DFT results

At the PBE level, WP (No. 187) shows a unit cell volume of 29.31 Å³ and a number of atoms in the cell of 2. According to PBEsol, BiTaO4 (No. 65) has a cell volume V (Z = 2) of 169.2 Å³. According to r2SCAN+rVV10, Al2O2ClF (No. 2) has a unit cell volume of 163.2 Å³ and a number of formula units Z of 2. According to r2SCAN, CaTaO2N (No. 26) has a unit cell volume (Z = 4) of 245.2 Å³ and a volume per atom of 12.26 Å³. According to PBEsol, NbPt3 (No. 11) has a cell volume V of 246.1 Å³ and a number of atoms in the cell of 16. According to GFN1-xTB (tight binding), Al6P5As (No. 156) has a cell volume (12 atoms) of 257.5 Å³. At the PBEsol level, Fe2CoNi (P4/mmm) shows a unit cell volume (4 atoms) of 44.38 Å³. According to SG4, InAlPSb (No. 160) has a volume of the conventional unit cell (hexagonal axes, 24 atoms) of 648.1 Å³. According to r2SCAN, MoIrPt (No. 44) has a unit cell volume of 89.22 Å³ and a number of atoms in the cell of 6. At the r2SCAN+D3(BJ) level, BaSrTeBr2 (No. 10) shows a unit-cell volume (Z = 2) of 393.8 Å³. At the PET-MAD-S 1.6 (machine-learned potential) level, LaY4N5 (R-3m) shows a volume of the conventional unit cell (hexagonal axes) of 462.0 Å³, a number of formula units Z of 3 and a volume per atom of 15.40 Å³. According to r2SCAN, ZrTi5Ga3 (No. 193) has a unit cell volume (Z = 2) of 301.9 Å³. According to r2SCAN, Ce5Sn3 (P63/mcm) has a unit cell volume of 519.7 Å³ and a number of atoms in the cell of 16. According to PBEsol, Ba6Se3TeS2 (No. 12) has a volume of the conventional unit cell (Z = 2) of 841.7 Å³. At the SCAN level, Pd3Si (No. 221) shows a unit cell volume (4 atoms) of 55.81 Å³. At the PBEsol level, MgInGaTe4 (I-4) shows a conventional cell volume (Z = 2) of 457.4 Å³ and a volume per atom of 32.67 Å³.